According to r2SCAN, orthorhombic YGe3 [Cmcm, #63] has a cell volume V of 330.9 Å³ and a number of atoms in the cell of 16.
At the HSE06 level, Ca3SiO [Pnma] shows a volume of the conventional unit cell (Z = 4) of 418.4 Å³.
At the MACE-MPA-0 (machine-learned potential) level, orthorhombic Zr4Ti2VBi [Amm2, #38] shows a unit cell volume of 329.0 Å³ and a number of formula units Z of 2.
According to PBEsol, hexagonal Ru7Ge3Si [P-6m2, #187] has a volume of the conventional unit cell of 159.4 Å³ and a number of atoms in the cell of 11.
According to MACE-MPA-0 (machine-learned potential), monoclinic Ba2Si3O8 [C2/m, #12] has a volume of the conventional unit cell (26 atoms) of 369.8 Å³ and a volume per atom of 14.22 Å³.
At the optB88-vdW level, CdI2-type ZrSe2 shows a unit cell volume (3 atoms) of 77.38 Å³.
According to PET-OMAD-S (machine-learned potential), tetragonal ScPt2Au [P4/mmm, #123] has a unit cell volume (4 atoms) of 63.96 Å³.
According to r2SCAN, tetragonal V2Ir3Zn [P4/mmm, #123] has a volume of the unit cell (6 atoms) of 82.51 Å³.